First-principles data

Experimentally, MgSnO3 (phase not stated) has an optical gap of 3.38 eV (film, direct allowed, spray-deposited from 1:1 Mg:Sn solution, annealed at 500 C, Tauc plot). We ran DFT-LDA on MgSnO₃ (magnesium tin oxide) [Pnma, orthorhombic] (on the lattice of CdSnO3) and found that its calculated energy band gap is 1.35 eV.
When Y2O2Se [P-3m1] (+2.4% biaxial strain in the (0001) plane) is calculated with HSE, the calculated energy band gap is 3.40 eV.
When Cu3Be2O5 [C2] is calculated with r²SCAN+U, the calculated energy band gap is 0.77 eV.
We ran r²SCAN on intermetallic LaCuAu₄In₂ [R3̄m, rhombohedral] and found that its calculated energy band gap is 0.00 eV.